Calculated properties

Formula	Symmetry	Case	Method	Remark	Result
ordered In₀.₅Ga₀.₅S	P2₁/m, #11	(010) biaxial strain, ε = +0.8%	TASK	-	calculated E_g (direct) 1.979 eV
SrBiO3	P21/c	neutral O vacancy, site 4e at 0.23 0.69 0.45, O-rich	DFT (r2SCAN)	-	change in net magnetisation 0.0 μB
Rb2SrMgBr6	P21/c	-	hybrid DFT (HSE06)	-	calculated smallest valence-to-conduction band separation at the same k-point 5.58 eV; calculated E_g^SOC 5.48 eV
crystalline WAlC₂/amorphous HfO₂ gate stack, interfacial oxygen 2 nm⁻²	-	-	r2SCAN with HSE06 band edges	a learned potential made the glass; doubtful	p-type SBH 4.191 eV
I4/mmm Pt₂Si(100)/P-62m SrAs(10-10)	-	-	r2SCAN+rVV10	this method failed a lab check: work of separation	ideal work of separation 2.05 J m⁻²
Be2Br3Cl	Cm	-	r2SCAN+rVV10 shifted to the HSE06 gap	-	RI (long-wavelength limit) 1.76; ion-clamped dielectric constant 3.08; refractive index at 589 nm 1.78; long-wavelength refractive-index anisotropy 0.062; Δn at 589 nm 0.066; Abbe coefficient 46
Zn₂YbSb₂	P-3m1, #164	-	r2SCAN+rVV10	-	average QTAIM atomic volume of Yb 17.9 Å3; average QTAIM atomic volume of Zn 17.2 Å3; average QTAIM atomic volume of Sb 35.3 Å3
GaTa₄C₃	P6₃/mmc, #194	-	DFT (r2SCAN)	-	magnetization M 0.00 μB per atom